Calculated properties

Formula	Space group	Theory	Density [g/cc]	Decomposition energy (negative if stable) [meV atom⁻¹]	E_coh [eV per atom]
MgCdTi2O6	R3	r2SCAN	4.97	10	5.80